DFT results

We ran DFT-r2SCAN on In3S4 in C2/m and found that its average of the 6 shortest interatomic distances from the In site is 2.691 Å.